Simulation summary

Formula, Space group, Theory, Remark, Formation energy from the elements [eV per atom]
W2V4C5Si, "P3m1, trigonal", AM05, doubtful: it includes the strain energy of another functional's geometry, -0.19